DFT results

| compound | space group | system | functional | result |
|---|---|---|---|---|
| Y5ZrN6 | C2/m | (010) surface, 15.3 Å film | r²SCAN | mean distance to the nearest neighbour 2.299 Å; distance between the film's outermost nuclei 13.53 Å; shortest distance between two atoms 2.096 Å |
| C<sub>21</sub>H<sub>15</sub>ClO | Cc, #9 | - | r²SCAN+rVV10 | electron density of states mass 4.1 m_e; effective density of conduction states at 300 K 2.1e+20 per cm³; distance to the next conduction band 0.23 eV; hole density of states mass 21 m_e; effective density of valence states at 300 K 2.4e+21 per cm³; distance to the next valence band 0.00 eV |